First-principles data

r2SCAN+rVV10 shifted to the HSE06 gap predicts that K2Na2CeS4 (space group C2/m) has a refractive index at 589 nm (at 25° from a) of 2.03, a refractive index at 589 nm (along b) of 2.27 and a refractive index at 589 nm (at 62° from c) of 2.29.